Simulation summary

We ran r²SCAN on NaCuFe2S4 (space group Cm) and found that its net moment is 0.00 μB/formula unit. We ran GGA-PBEsol on trigonal BiCo₂O₆ (space group No. 162) and found that its magnetic moment per formula unit is 1.59 μB. When tetragonal Co₃Mn₅ (space group No. 123) is calculated with r²SCAN, the magnetic moment per formula unit is 4.1 μB. We ran PBEsol+SOC on MnCo3Ga4 (space group P4/mmm) and found that its total magnetic moment is 2.45 μB per formula unit.